compound; symmetry; theory; reflectance (450 nm) [%]; reflectance (550 nm) [%]; reflectance (633 nm) [%]; reflectance (650 nm) [%]
HfPd2Cu; P4/mmm; DFT (r2SCAN); 43; 50; 47; 46
Y2Sn3Sb; I41/amd; DFT (r2SCAN); 47; 51; 57; 58
La₂Pd₂Sn; Immm, orthorhombic; DFT (r2SCAN); 43; 49; 52; 53
Ca₂GaGe₃; Cm, monoclinic; DFT (r2SCAN); 55; 52; 54; 55
BaIn₂Pt₂; I4/mmm, tetragonal; DFT (r2SCAN); 48; 44; 57; 60
Ba₂Ga₂Sr; P3̄m1, trigonal; DFT (r2SCAN); 55; 58; 58; 60
Cu₆MoSe₈Ti; P4̄2m, tetragonal; DFT (r2SCAN); 33; 31; 28; 28
YNi4Zn2; I4/mmm; DFT (r2SCAN); 59; 61; 62; 62